DFT results

Within r²SCAN, Ca3ZnO4 (P4/mmm) (remark: has imaginary modes) is found to have an electronic permittivity of 3.91, a refractive index of 1.98, a birefringence of 0.011, a reflectance below the gap of 0.108, an electronic polarisability of 12.1 Å³ per formula unit and a highest polar longitudinal frequency of 667 cm-1.
Within r²SCAN, TiIrZnAl (F-43m) is found to have a calculated band gap of 0.42 eV.
A substitutional bismuth impurity at the selenium site (Bi_{Se}) (site 2 of 2) in MoSeTe (Imm2) (site fraction 1/8) was studied in HSE, where its calculated widest gap near the Fermi level equals 0.750 eV and its calculated gap between filled and empty levels equals 0.000 eV.
Within r²SCAN, Ba5(BO3)3F (Pnma) (T = 300 K) is found to have a frequency below which heat is carried in 100 nm grains (50%) of 39 cm-1 and a frequency below which heat is carried in 100 nm grains (90%) of 127 cm-1.